DFT results

Calculations on AuB2 (P6/mmm) with TM yield a volume of the unit cell of 31.68 Å³ and a number of atoms in the cell of 3.
Calculations on MnSr2O3 (Immm) with PET-OMat-S (machine-learned potential) yield a cell volume V of 181.6 Å³ and a number of formula units Z of 2.
With PET-OMat-S (machine-learned potential), we obtain for ScTaMn4 (P4/mmm) a unit-cell volume of 85.48 Å³ and a number of atoms in the cell of 6.
Calculations on Ti3Ge (Pm-3n) with MACE-MPA-0 (machine-learned potential) yield a cell volume (8 atoms) of 123.6 Å³.
Calculations on CaSiN2 (I-42d) with PBEsol yield a conventional cell volume of 190.2 Å³ and a number of atoms in the cell of 16.
Calculations on CuAgZnSnS4 (I-4) with r2SCAN yield a unit cell volume (Z = 2) of 340.9 Å³ and a volume per atom of 21.31 Å³.
With PET-OMat-S (machine-learned potential), we obtain for GaVHf (P4/nmm) a cell volume V of 101.8 Å³ and a number of formula units Z of 2.
With PET-OMat-S (machine-learned potential), we obtain for In3Ga2 (I4/mmm) a volume of the unit cell of 244.6 Å³, a number of formula units Z of 2 and a volume per atom of 24.46 Å³.
Calculations on TaRb2CsPo4 (I-42m) with optB88-vdW yield a conventional cell volume (Z = 2) of 744.3 Å³ and a volume per atom of 46.52 Å³.
Calculations on Au9Pt2Li (P-3m1) with r2SCAN yield a unit cell volume (Z = 1) of 201.7 Å³.
Calculations on GaTi2 (I4/mmm) with optB86b-vdW yield a unit cell volume (Z = 2) of 96.22 Å³.
Calculations on Zr2HfSiO8 (Amm2) with SevenNet-0 (machine-learned potential) yield a unit cell volume of 272.8 Å³, a number of formula units Z of 2 and a volume per atom of 11.37 Å³.
With PET-OMat-S (machine-learned potential), we obtain for silicon(IV) oxide (SiO2) (P2_1/c) a unit cell volume of 145.1 Å³ and a number of formula units Z of 4.
Calculations on Sc2YO4 (Cmcm) with r2SCAN yield a cell volume V of 331.5 Å³, a number of formula units Z of 4 and a volume per atom of 11.84 Å³.
With PBEsol, we obtain for Au3FrSe2 (C2/m) a conventional cell volume (12 atoms) of 363.2 Å³.
Calculations on KLiCa2Mn2V4(PO4)6 (P1) with r2SCAN+U yield a volume of the unit cell of 466.4 Å³, a number of formula units Z of 1 and a volume per atom of 11.66 Å³.